Calculated properties

At the DFT (PBEsol) level, trichromium silicide (Pm-3n) (remark: without LO-TO splitting) shows a highest Γ-point phonon frequency of 427 cm⁻¹.
At the DFT (PBE) level, antimony (Pm-3m) shows an E_compound − E_competing phases of 52 meV atom⁻¹.